Computed values

compound, symmetry, functional, unit cell volume (Z = 2) [Å³], volume per atom [Å³]
HfMoWN3, Imm2, PET-OMat-S (machine-learned potential), 136.2, 11.35